* K₂NiSe₂ (Immm): SevenNet-l3i5 (machine-learned potential) volume of the unit cell 264.0 Å³, number of formula units Z 2
* Ba8La (I4/mmm): r2SCAN volume of the unit cell 1128 Å³, number of atoms in the cell 18
* SiTeS (C2): rev-vdW-DF2 volume of the unit cell (Z = 4) 358.5 Å³, volume per atom 29.88 Å³
* V₂Fe₃Pt₃ (Pmmm): MACE-MPA-0 (machine-learned potential) volume of the unit cell (8 atoms) 107.5 Å³, volume per atom 13.44 Å³
* Ru₂RhNi (P3m1): PET-OMat-S (machine-learned potential) volume of the unit cell (Z = 1) 52.95 Å³
* rock-salt AlP (Fm3̄m): PBEsol volume of the unit cell 128.1 Å³, number of formula units Z 4
* Tm₂O₂(CN₂) (P3̄m1): r2SCAN volume of the unit cell (7 atoms) 92.33 Å³, volume per atom 13.19 Å³
* Ga3AlSbAs3 (Amm2): GFN1-xTB (tight binding) volume of the unit cell 393.8 Å³, number of formula units Z 2, volume per atom 24.61 Å³